Calculated properties

According to r2SCAN+rVV10, barium lanthanum phosphide (BaLa2P) in R-3m, rhombohedral has an energy above hull of 101 meV/atom, a cohesive energy of 4.37 eV/atom, a states at Fermi level of 0.51 per eV per atom, an unenhanced Sommerfeld coefficient of 4.84 mJ/(mol K²) and a density of 4.61 g/cm³. According to r²SCAN, the Ba-Ag-Sn compound Ba2Ag5Sn3 in Ibam, orthorhombic has an energy above hull of 47 meV/atom, a cohesive energy of 3.17 eV/atom, a states at Fermi level of 0.43 per eV per atom, an unenhanced Sommerfeld coefficient of 10.1 mJ/(mol K²), a density of 7.38 g/cm³ and a formation energy with spin-orbit coupling of -0.351 eV/atom. According to r²SCAN, VSiSb in P4/nmm has an energy above hull of 76 meV/atom, a cohesive energy of 4.26 eV/atom, a states at Fermi level of 0.19 per eV per atom, an unenhanced Sommerfeld coefficient of 1.35 mJ/(mol K²), a density of 6.81 g/cm³ and a formation energy with spin-orbit coupling of -0.292 eV/atom. According to r²SCAN, yttrium rhodium silicide (YRh3Si2) in Imma, orthorhombic has an energy above hull of 0.0 meV/atom, a cohesive energy of 6.09 eV/atom, a states at Fermi level of 0.16 per eV per atom, an unenhanced Sommerfeld coefficient of 2.22 mJ/(mol K²) and a density of 7.99 g/cm³. According to r²SCAN, Sc5Si2Te2 in Cmce, orthorhombic has an energy above hull of 1 meV/atom, a cohesive energy of 4.84 eV/atom, a states at Fermi level of 0.61 per eV per atom, an unenhanced Sommerfeld coefficient of 12.96 mJ/(mol K²), a density of 4.61 g/cm³ and a formation energy with spin-orbit coupling of -1.058 eV/atom. At the r²SCAN level, the Ce-Fe-Al compound CeFe2Al8 in Pbam, orthorhombic shows an energy above hull of 0.0 meV/atom, a cohesive energy of 4.17 eV/atom, a states at Fermi level of 0.31 per eV per atom, an unenhanced Sommerfeld coefficient of 7.9 mJ/(mol K²) and a density of 4.33 g/cm³. At the r²SCAN level, MnP-type ZrTe in Pnma, orthorhombic shows an energy above hull of 25 meV/atom, a cohesive energy of 4.99 eV/atom, a states at Fermi level of 0.37 per eV per atom, an unenhanced Sommerfeld coefficient of 1.76 mJ/(mol K²), a density of 7.33 g/cm³ and a formation energy with spin-orbit coupling of -1.005 eV/atom. According to r²SCAN, La2Pd3Ge4Si in P-4m2, tetragonal has an energy above hull of 73 meV/atom, a cohesive energy of 4.79 eV/atom, a states at Fermi level of 0.38 per eV per atom, an unenhanced Sommerfeld coefficient of 8.9 mJ/(mol K²) and a density of 7.79 g/cm³. According to r²SCAN, lutetium nickel germanide (LuNiGe2) in Cmcm, orthorhombic has an energy above hull of 27 meV/atom, a cohesive energy of 4.82 eV/atom, a states at Fermi level of 0.35 per eV per atom, an unenhanced Sommerfeld coefficient of 3.32 mJ/(mol K²) and a density of 9.30 g/cm³. According to r2SCAN+rVV10, Sr8Ag2N in C2/m has an energy above hull of 58 meV/atom, a cohesive energy of 2.66 eV/atom, a states at Fermi level of 0.56 per eV per atom, an unenhanced Sommerfeld coefficient of 14.5 mJ/(mol K²) and a density of 3.53 g/cm³. At the r²SCAN level, PdSe2Br in P2/m, monoclinic shows an energy above hull of 0.0 meV/atom, a cohesive energy of 2.95 eV/atom, a states at Fermi level of 0.18 per eV per atom, an unenhanced Sommerfeld coefficient of 1.76 mJ/(mol K²) and a density of 6.18 g/cm³. At the r2SCAN+rVV10 level, FrHgBr2Cl in P4/mmm, tetragonal shows an energy above hull of 18 meV/atom, a states at Fermi level of 0.09 per eV per atom, an unenhanced Sommerfeld coefficient of 1.05 mJ/(mol K²), a density of 6.24 g/cm³ and a formation energy with spin-orbit coupling of -1.250 eV/atom. At the r²SCAN level, lanthanum aluminum germanide (La8Al2Ge) in C2/m, monoclinic shows an energy above hull of 60 meV/atom, a cohesive energy of 4.20 eV/atom, a states at Fermi level of 0.84 per eV per atom, an unenhanced Sommerfeld coefficient of 21.9 mJ/(mol K²) and a density of 5.98 g/cm³. According to r²SCAN, the Pd-Ag compound PdAg7 in Fm-3m, cubic has an energy above hull of 0.0 meV/atom, a cohesive energy of 3.06 eV/atom, a states at Fermi level of 0.22 per eV per atom, an unenhanced Sommerfeld coefficient of 4.16 mJ/(mol K²) and a density of 10.57 g/cm³. At the r²SCAN level, strontium palladium platinum phosphide (Sr2Pd2Pt2P3) in I-4m2, tetragonal shows an energy above hull of 0.0 meV/atom, a cohesive energy of 4.74 eV/atom, a states at Fermi level of 0.33 per eV per atom, an unenhanced Sommerfeld coefficient of 7.02 mJ/(mol K²), a density of 8.50 g/cm³ and a formation energy with spin-orbit coupling of -1.023 eV/atom. According to r²SCAN, platinum telluride (Pt2Te) in P6_3/mmc, hexagonal has an energy above hull of 65 meV/atom, a cohesive energy of 4.73 eV/atom, a states at Fermi level of 0.50 per eV per atom, an unenhanced Sommerfeld coefficient of 3.51 mJ/(mol K²), a density of 14.65 g/cm³ and a formation energy with spin-orbit coupling of -0.140 eV/atom.